Calculated properties

BEEF-vdW run on Hf1 S4 Se2 Sn2 [C2/m] finished: unit-cell volume (Z = 2) = 476.5 Å³
r2SCAN-L run on CsCl-type CoHf finished: unit-cell volume = 31.77 Å³, number of atoms in the cell = 2, volume per atom = 15.88 Å³
HSE06 run on columbite-type magnesium metavanadate [Pbcn] finished: unit-cell volume (36 atoms) = 361.1 Å³
AM05 run on NbRu4Al3 [P4/mmm] finished: unit-cell volume (8 atoms) = 110.2 Å³
r2SCAN run on Heusler Co2HfSn finished: unit-cell volume = 240.8 Å³, number of formula units Z = 4, volume per atom = 15.05 Å³
PBEsol run on O8 Si2 Ti1 Zr1 [Cmm2] finished: unit-cell volume (24 atoms) = 231.1 Å³, volume per atom = 9.630 Å³
PBEsol run on Cd2STe [P3m1] finished: unit-cell volume = 117.5 Å³, number of formula units Z = 1
r2SCAN run on C5 O1 Zr6 [C2/m] finished: unit-cell volume = 310.1 Å³, number of formula units Z = 2, volume per atom = 12.92 Å³